## RbTlSbF5 in Cmcm
r²SCAN results
energy above hull: 20 meV/atom
cohesive energy: 3.75 eV/atom
density: 5.63 g/cm³
formation energy with spin-orbit coupling: -2.498 eV/atom

## C26H36MnN2O14 in P-1
r2SCAN+rVV10 results
energy above hull: 146 meV/atom
cohesive energy: 4.76 eV/atom
density: 1.58 g/cm³

## Cs2CdCl3F in Immm
r2SCAN+rVV10 results
energy above hull: 23 meV/atom
cohesive energy: 3.30 eV/atom
density: 4.08 g/cm³

## RbK2SbBr8 in P-1
r2SCAN+rVV10 results
energy above hull: 74 meV/atom
cohesive energy: 2.64 eV/atom
density: 3.71 g/cm³
formation energy with spin-orbit coupling: -1.193 eV/atom

## C6H8Cl2O4Pb2 in P21/c
r2SCAN+rVV10 results
energy above hull: 83 meV/atom
cohesive energy: 4.59 eV/atom
density: 4.26 g/cm³
formation energy with spin-orbit coupling: -0.690 eV/atom

## TlCuPu2Se4 in Cmcm
r2SCAN+rVV10 results
energy above hull: 3 meV/atom
cohesive energy: 4.43 eV/atom
density: 8.41 g/cm³
formation energy with spin-orbit coupling: -1.279 eV/atom

## Ba3In2O5F2 in I4/mmm
r²SCAN results
energy above hull: 10 meV/atom
cohesive energy: 5.03 eV/atom
density: 6.29 g/cm³

## InSbS in Cm
r2SCAN+rVV10 results
energy above hull: 70 meV/atom
cohesive energy: 3.26 eV/atom
density: 5.36 g/cm³
formation energy with spin-orbit coupling: -0.419 eV/atom

## LaMn2GeN in Cmcm
r²SCAN results
energy above hull: 0.0 meV/atom
cohesive energy: 4.70 eV/atom
density: 6.69 g/cm³

## RbFeF4 (rubidium tetrafluoroferrate(III)) in P4/mmm
r2SCAN+U results
energy above hull: 18 meV/atom
density: 3.71 g/cm³

## ScAsS in Pnma
r²SCAN results
energy above hull: 111 meV/atom
cohesive energy: 4.75 eV/atom
density: 4.26 g/cm³

## AlMoBr7 in Pc
r2SCAN+U+rVV10 results
energy above hull: 109 meV/atom
density: 3.76 g/cm³